Q: What does HSE06 give for BaCaSn4 [F-43m]?
A: The calculated band gap E_g is 0.00 eV.